[MACE-MPA-0 (machine-learned potential)] monoclinic Fe₃PtNi₈ in P2/m, monoclinic, neutral Fe on the Ni site (FeNi) (site 4 of 5), 24-atom supercell, elemental reference states: E_f = 0.2 eV